Simulation summary

When the barium lanthanum copper sulfide BaLaCuS₃ in P2₁/m is calculated with DFT-PBEsol, the volume of the conventional unit cell (12 atoms) is 303.7 Å³. We ran DFT-PBE on the yttrium tin antimonide YSn₃Sb₄ in Pm3̄m and found that its cell volume V is 242.2 Å³, its number of atoms in the cell is 8 and its volume per atom is 30.28 Å³. We ran DFT-r2SCAN on B₂AsP in I4̄2d and found that its unit cell volume (16 atoms) is 201.9 Å³. We ran DFT-HSE06 on ordered K₂CuAs₀.₅Sb₀.₅ in Amm2 and found that its unit cell volume is 494.0 Å³, its number of atoms in the cell is 16 and its volume per atom is 30.88 Å³. When β-cristobalite SiO2 in I-42d is calculated with PET-OMat-S (machine-learned potential), the unit-cell volume (12 atoms) is 187.0 Å³ and the volume per atom is 15.58 Å³. When LiCa2BiO in P4/mmm is calculated with DFT-HSE06, the cell volume V is 102.4 Å³, the number of atoms in the cell is 5 and the volume per atom is 20.49 Å³. We ran PET-OMat-S (machine-learned potential) on TlCuBrI in P3m1 and found that its unit cell volume (Z = 1) is 146.8 Å³. When NaCl-type barium sulfide is calculated with vdW-DF3-opt2, the conventional cell volume (8 atoms) is 257.5 Å³. We ran PBEsol+U on the magnesium cadmium zinc oxide MgCdZnO₃ in P3m1 and found that its conventional cell volume (6 atoms) is 79.26 Å³. We ran DFT-HSE06 on AcNaSbH in P6̄m2 and found that its unit cell volume (Z = 1) is 94.04 Å³. We ran GAM on PbTe (lead telluride) in P6₃/mmc and found that its unit cell volume (Z = 2) is 157.0 Å³. When Ba₂Ni intermetallic in R3̄m is calculated with DFT-r2SCAN, the unit cell volume (hexagonal axes, Z = 3) is 387.7 Å³ and the volume per atom is 43.08 Å³. We ran r2SCAN+rVV10 on double perovskite TaLa₂NaO₆ and found that its volume of the conventional unit cell (Z = 2) is 273.8 Å³. When CuAlC2O6 in R-3 is calculated with MACE-MPA-0 (machine-learned potential), the conventional cell volume (hexagonal axes) is 292.3 Å³ and the number of formula units Z is 3. When Sr₃SeTe₂ in Immm is calculated with DFT-r2SCAN, the cell volume is 424.7 Å³ and the number of formula units Z is 2. We ran r2SCAN+U on the sodium iron oxide Na₄Fe₂O₅ in P2₁/c and found that its cell volume is 588.3 Å³, its number of formula units Z is 4 and its volume per atom is 13.37 Å³. We ran DFT-r2SCAN on Pb2SnSTe2 in P3m1 and found that its cell volume V (Z = 1) is 188.1 Å³ and its volume per atom is 31.36 Å³. We ran DFT-PBE on CsDyZnTe3 in Cmcm and found that its conventional cell volume is 902.2 Å³ and its number of atoms in the cell is 24. When the scandium molybdenum oxide Sc₆MoO₁₂ in R3̄ is calculated with DFT-r2SCAN, the volume of the unit cell (hexagonal axes) is 644.1 Å³ and the number of atoms in the cell is 57. We ran DFT-r2SCAN on Ag₂MgC₂O₆ in C2/m and found that its volume of the unit cell is 243.8 Å³, its number of formula units Z is 2 and its volume per atom is 11.08 Å³. When Pt₂Al₃ intermetallic in P3̄m1 is calculated with DFT-r2SCAN, the cell volume V is 79.69 Å³, the number of atoms in the cell is 5 and the volume per atom is 15.94 Å³. When IrCu in Pm-3m is calculated with PET-OMat-S (machine-learned potential), the cell volume is 26.34 Å³, the number of formula units Z is 1 and the volume per atom is 13.17 Å³. When Ni8Sb11Te5 in R3 is calculated with DFT-r2SCAN, the unit cell volume (hexagonal axes, 72 atoms) is 1506 Å³ and the volume per atom is 20.92 Å³. When Na2PoO4 in Pbcn is calculated with DFT-r2SCAN, the cell volume is 394.8 Å³ and the number of atoms in the cell is 28.